SnSiO4 in Pmn21, #31
functional: rigid-ion Morse (force field)
cell volume V: 121.5 Å³
number of formula units Z: 2

Li2Ca2Ge5O13 in P-1, #2
functional: DFT (r2SCAN)
cell volume V: 585.2 Å³
number of formula units Z: 2
volume per atom: 13.30 Å³

MgNiSnO4 in P4122
functional: DFT (r2SCAN)
cell volume V: 319.8 Å³
number of formula units Z: 4
volume per atom: 11.42 Å³

MgBe3Cd2Se6 in P1, #1
functional: SevenNet-l3i5 (machine-learned potential)
cell volume V (Z = 1): 271.5 Å³
volume per atom: 22.63 Å³

TiWGe2Si2 in C2, #5
functional: DFT (r2SCAN)
cell volume V: 175.7 Å³
number of atoms in the cell: 12

Ga3AlSb4 in Amm2, #38
functional: HISS
cell volume V: 456.1 Å³
number of formula units Z: 2

CsTa3O6(SeO3)2 in P-3m1
functional: vdW-DF2
cell volume V (18 atoms): 300.1 Å³

LaAgO2 in R-3m, #166
functional: DFT (r2SCAN)
cell volume V (hexagonal axes, 12 atoms): 233.3 Å³
volume per atom: 19.44 Å³

Cs3AuI2 in I4/mmm
functional: rev-vdW-DF2
cell volume V: 666.5 Å³
number of formula units Z: 2

Ba2ZrSnS6 in Pmn21, #31
functional: DFT (PBEsol)
cell volume V (20 atoms): 496.0 Å³

BaZrN2 in P4/nmm
functional: r2SCANh
cell volume V (8 atoms): 145.5 Å³

CuMnInSe3 in Cm, #8
functional: r2SCAN+rVV10
cell volume V: 292.6 Å³
number of formula units Z: 2